Simulation summary

RbSiF5 (Pna21) by DFT-r2SCAN → net magnetic moment per formula unit 0.00 μB
(H3O)UO2(PO4)·3H2O (P21) by r2SCAN+rVV10 → net magnetic moment per formula unit 0.00 μB
Pt6GdCe (P4/mmm) by DFT-r2SCAN → net magnetic moment per formula unit 0.00 μB
Tl2VF4 (I4/mmm) by DFT-PBEsol (remark: other calculations of this phase find no net moment) → net magnetic moment per formula unit 2.78 μB
Co2YGe (Cmcm) by DFT-PBEsol → net magnetic moment per formula unit 0.36 μB
ErCsS4 (P4/nbm) by DFT-PBEsol (remark: not the ground state) → net magnetic moment per formula unit 2.77 μB
Co4Mn3Ti (Im-3m) by DFT-PBEsol → net magnetic moment per formula unit 12.94 μB
MoLiNa2F6 (Fm-3m) by LDA (VWN) (remark: another spin order may be lower) → net magnetic moment per formula unit 3.0 μB
As4OS3·H2O (P1) by r2SCAN+D4 → net magnetic moment per formula unit 0.00 μB
Pd6YCa (P4/mmm) by DFT-r2SCAN → net magnetic moment per formula unit 0.00 μB
AuK2Sb (Cmcm) by r2SCAN+rVV10 → net magnetic moment per formula unit 0.00 μB
ZnCo3 (P-6m2) by HSE12s (remark: doubtful: the cells may be in different spin or electronic states, so their differences needn't come from the stated change; another spin order may be lower) → net magnetic moment per formula unit 5.79 μB